Computed values

Calculations on orthorhombic La-Mg-Ni-Pd compound La₂Mg₄NiPd (Amm2) with r2SCAN meta-GGA yield a bulk modulus B_0 of 55 GPa.
Calculations on Ba5SiO4Cl6 (C2/c) with r2SCAN meta-GGA yield a bulk modulus B_0 of 37 GPa.